Simulation summary

With r²SCAN+SOC, we obtain for Cd5Te4S (space group R3m) (remark: The undoped crystal's own electrons and holes change the coefficient by 10 μV/K or more up to 10¹⁸ per cm³ at 600 K and up to 10¹⁹ at 900 K, and the second set's often at heavier doping and lower temperature too. Those values hang on the gap, and on giving electrons and holes the same relaxation time. r2SCAN usually makes a gap too narrow. HSE06 gives these bands a gap of 0.84 eV) an intrinsic conductivity normalised by the relaxation time τ at 300 K of 6.8e-05 ×10¹⁸ per Ω m s, an intrinsic conductivity normalised by the relaxation time τ at 600 K of 0.019 ×10¹⁸ per Ω m s and an intrinsic conductivity normalised by the relaxation time τ at 900 K of 0.16 ×10¹⁸ per Ω m s.